Task: estimate the r2SCAN+rVV10 with HSE06 band edges result for an interstitial H atom (H_i) in BiSbTe3 (space group P2/m) (optimal growth conditions for forming the defect).
Answer: defect formation energy E^f for a mid-gap Fermi level 1.58 eV